Crystal	Space group	Method	Remark	Result
LaCoSi3	I4mm, No. 107	PET-OMat-S (machine-learned potential)	-	cell volume V (10 atoms) 168.7 Å³
La3Mg2TaO9	P21/c, No. 14	r²SCAN	-	cell volume V 761.4 Å³; number of atoms in the cell 60
α-Ta2C	-	revPBE+D3	-	cell volume V (3 atoms) 40.50 Å³; volume per atom 13.50 Å³
Zr3GeB	Cmcm, No. 63	r²SCAN	-	cell volume V (Z = 4) 366.2 Å³
HfTi3CrN4	Cm, No. 8	SevenNet-l3i5 (machine-learned potential)	-	cell volume V 195.0 Å³; number of formula units Z 2
CoO	Cmc21, No. 36	HSE12s	doubtful: it relaxed to a cell whose proportions differ from the given one's by over 8%	cell volume V (8 atoms) 95.76 Å³
BaTaAg	P-3m1	r²SCAN	-	cell volume V 2609 Å³; number of formula units Z 26
TiNiGeSb	P4/nmm	r2SCAN+rVV10	-	cell volume V (8 atoms) 130.0 Å³